Crystal	Symmetry	Method	Result
LaIn3	Pm-3m	SevenNet-l3i5 (machine-learned potential)	conventional cell volume 110.2 Å³; number of formula units Z 1
NbMoN3	Cmcm, #63	r2SCAN	volume of the conventional unit cell (20 atoms) 203.0 Å³; volume per atom 10.15 Å³
Tl2InCrF6	Fm-3m, #225	PBE+U	cell volume (Z = 4) 747.6 Å³; volume per atom 18.69 Å³
TiSi2O6	C2	SevenNet-l3i5 (machine-learned potential)	volume of the conventional unit cell (Z = 2) 278.7 Å³